Calculated properties

DFT (PBEsol) predicts that Mg11Y2Si (space group P4/nmm) has a net magnetic moment of 0.00 μB/formula unit.

DFT (PBEsol) predicts that CoFe2 (space group I4/mmm) has a magnetic moment of 6.89 μB per formula unit.

DFT (r2SCAN) gives Bi2BaO4 (space group C2/m) a magnetic moment of 0.00 μB per formula unit.

hybrid DFT (HSE06) gives AgCs2Sb (space group Cmcm) a total spin moment of 0.00 μB/formula unit.

DFT (r2SCAN) predicts that Zn3Co2 (space group P4132) has a total spin moment per formula unit of 3.13 μB.

DFT (r2SCAN) predicts that Sc3MgAg4 (space group R-3m) has a net moment per formula unit of 0.00 μB.

DFT (r2SCAN) predicts that Co2O3 (space group R-3c) has a net magnetic moment of 0.00 μB per formula unit.

r2SCAN+rVV10 gives PdSiSe3 (space group Pnnm) a total spin moment of 0.00 μB per formula unit.

RPBE predicts that CdYb2S4 thiospinel (remark: in its own antiferromagnetic order) has a net magnetisation per formula unit of 0.00 Bohr magnetons.

r2SCAN+U predicts that LaYMn2O6 (space group Pmc21) has a net moment of 8.0 μB/formula unit.

r2SCAN+rVV10 gives LaKGeS4 (space group P21) a magnetic moment of 0.00 μB per formula unit.

r2SCAN+rVV10 predicts that Eu2O2Br (space group C2/m) (remark: the magnetic order is undecided) has a total spin moment of 13.0 μB/formula unit.

DFT (r2SCAN) predicts that CdCO3 (space group Cmcm) has a magnetic moment of 0.00 μB per formula unit.

DFT (r2SCAN) predicts that RhPrGe (space group P4/nmm) (remark: 4f moments left out) has a total magnetic moment of 0.22 μB/formula unit.

DFT (r2SCAN) gives Cu3Pd4Mn (space group P4/mmm) a magnetic moment of 0.00 μB/formula unit.

DFT-LDA predicts that SnNi4V4Si3 (space group P-43m) (remark: another spin order may be lower) has a net magnetisation per formula unit of 3.62 Bohr magnetons.

r2SCAN+U+rVV10 gives InF3 (space group R-3c) a net moment per formula unit of 0.00 μB.

DFT-LDA predicts that KDyTe2 (space group R-3m) (remark: other calculations of this phase find no net moment) has a total magnetic moment per formula unit of 4.96 μB.

DFT (r2SCAN) gives Al3CaGe (space group I4mm) a total spin moment of 0.00 μB/formula unit.

DFT (r2SCAN) predicts that Co(OH)F (space group Pmn21) has a net magnetisation per formula unit of 0.00 Bohr magnetons.

r2SCAN+rVV10 predicts that KHgBi (space group P-6m2) has a magnetic moment per formula unit of 0.00 μB.

DFT (r2SCAN) gives Ru2MgHo2Si3 (space group Cmcm) (remark: 4f moments left out) a total magnetic moment of 0.00 μB per formula unit.

DFT (r2SCAN) predicts that AlFe6Ge (space group P4/mmm) has a total spin moment of 11.40 μB per formula unit.

r2SCAN+rVV10 predicts that Pd2BiKO4 (space group P4/mmm) has a magnetic moment of 0.00 μB/formula unit.

DFT (r2SCAN) gives Hf5CaRa4O15 (space group R-3m) a total spin moment of 0.00 μB per formula unit.

DFT (r2SCAN) gives Ti4PbC3 (space group P63/mmc) a total spin moment per formula unit of 0.00 μB.

DFT (PBEsol) gives Ag3Eu (space group Fm-3m) (remark: another spin order may be lower) a net magnetic moment of 6.91 μB per formula unit.

DFT (r2SCAN) gives Co4Mn2WGe (space group I41/amd) a net magnetic moment of 11.96 μB/formula unit.

DFT (r2SCAN) gives ZrPbKF7 (space group Cmcm) a magnetic moment per formula unit of 0.00 μB.

DFT-LDA predicts that Zn3Pt4Mn (space group Pmmm) (remark: another spin order may be lower) has a net moment of 4.43 μB/formula unit.

DFT (r2SCAN) predicts that GaInTe3 (space group Cc) has a total magnetic moment of 0.00 μB/formula unit.

r2SCAN+rVV10 gives BiNaSe2 (space group Fd-3m) a total spin moment of 0.00 μB/formula unit.